Calculations on Mg6Ni3Fe2O12 [C2] (start: HSE06) with spin-polarised G₀W₀@HSE06 (with r2SCAN+U's spin-orbit coupling added) yield a SOC-corrected G₀W₀ bandgap (HSE06 starting point) of 4.20 eV, an exchange splitting of the conduction band minimum from G0W0 on top of HSE06 including spin-orbit coupling of 1.98 eV and an offset of the lowest unoccupied d level above the conduction band edge from HSE06-based G₀W₀ including spin-orbit coupling of 0.00 eV.